First-principles data

Q: What does r²SCAN give for Mn₂PtAl (Pnma, orthorhombic)?
A: The calculated energy band gap is 0.00 eV.

Q: What does HSE06 give for SrCa₂Br₆ (C2/m, monoclinic)?
A: The calculated energy band gap is 5.66 eV.